DFT results

compound	symmetry	functional	result
NaTl2InF6	Fm-3m	r2SCAN meta-GGA	shortest In–F distance 2.08 Å; shortest Na–F distance 2.25 Å; shortest Tl–F distance 3.06 Å
Eu2H2BrCl	P4mm	r2SCAN meta-GGA	shortest Eu–H distance 2.43 Å; shortest Eu–Cl distance 3.04 Å; shortest Eu–Br distance 3.13 Å